Calculated properties

Calculations on ZrHf2IrSi4 (#6) with PET-OMat-S (machine-learned potential) yield a conventional cell volume of 131.3 Å³ and a number of formula units Z of 1.
Calculations on Sr2SnRuO6 (#87) with DFT (PBEsol) yield a conventional cell volume of 252.7 Å³, a number of formula units Z of 2 and a volume per atom of 12.64 Å³.
With DFT (r2SCAN), we obtain for Li2Zn2(CO3)3 (#5) a conventional cell volume (32 atoms) of 299.5 Å³.
With r2SCAN+rVV10, we obtain for Ba3Bi4 (#43) a conventional cell volume (Z = 8) of 2325 Å³.
Calculations on Y3ZnNiCuAl3 (P-6) with DFT (PBEsol) yield a conventional cell volume of 167.7 Å³ and a number of atoms in the cell of 9.
With r2SCAN+rVV10, we obtain for FeH(OH)F2·H2O (#12) a conventional cell volume (36 atoms) of 314.3 Å³.
Calculations on BiNO4 (Aem2) with HSE06+D3 yield a conventional cell volume of 326.1 Å³ and a number of atoms in the cell of 24.
With DFT (r2SCAN), we obtain for rock-salt lithium chloride a conventional cell volume (8 atoms) of 133.6 Å³.
With DFT (r2SCAN), we obtain for LiYbRhSb (F-43m) a conventional cell volume of 288.8 Å³ and a number of formula units Z of 4.
Calculations on Al6P5As (#25) with PET-MAD-S 1.6 (machine-learned potential) yield a conventional cell volume (Z = 1) of 250.7 Å³.
With PET-OMAD-S (machine-learned potential), we obtain for In3BP4 (#25) a conventional cell volume (8 atoms) of 169.6 Å³.
Calculations on MoZn7 (#225) with DFT (PBEsol) yield a conventional cell volume of 452.7 Å³ and a number of formula units Z of 4.
Calculations on In2Al8N8SbAs (#81) with PET-MAD-S 1.6 (machine-learned potential) yield a conventional cell volume (20 atoms) of 273.2 Å³ and a volume per atom of 13.66 Å³.
Calculations on Ba2Ni3 (P-3m1) with PET-OMat-S (machine-learned potential) yield a conventional cell volume (Z = 1) of 138.9 Å³ and a volume per atom of 27.78 Å³.
With PET-MAD-S 1.6 (machine-learned potential), we obtain for ordered PbSe0.75Te0.25 (#47) a conventional cell volume of 248.5 Å³ and a number of atoms in the cell of 8.
With WC, we obtain for Au2HgSiSSe3 (#8) (remark: doubtful: it relaxed to a cell whose proportions differ from the given one's by over 8%) a conventional cell volume of 365.2 Å³, a number of formula units Z of 2 and a volume per atom of 22.82 Å³.
With PET-OMAD-S (machine-learned potential), we obtain for ZnCd4S4Se (#1) a conventional cell volume of 241.4 Å³ and a number of formula units Z of 1.
With r2SCAN+rVV10, we obtain for Pd2NiIn (#123) a conventional cell volume of 59.18 Å³ and a number of formula units Z of 1.
Calculations on Pt5Zn (#65) with HISS+SOC yield a conventional cell volume (12 atoms) of 176.3 Å³ and a volume per atom of 14.69 Å³.
With r2SCAN+D3(BJ)-ATM, we obtain for MgTi5 (#187) a conventional cell volume (Z = 1) of 106.5 Å³.
Calculations on AgAuSn2Sb2 (Pca21) with PET-MAD-S 1.6 (machine-learned potential) yield a conventional cell volume of 617.4 Å³ and a number of formula units Z of 4.
Calculations on NbTa2Mo6 (#162) with hybrid DFT (HSE06) yield a conventional cell volume of 145.0 Å³, a number of formula units Z of 1 and a volume per atom of 16.11 Å³.
With r2SCAN+rVV10, we obtain for Rb2Hg2UBr6 (#12) a conventional cell volume of 838.4 Å³ and a number of atoms in the cell of 22.
Calculations on TlNdTe2 (#166) with r2SCAN+rVV10 yield a conventional cell volume (hexagonal axes) of 432.7 Å³, a number of formula units Z of 3 and a volume per atom of 36.06 Å³.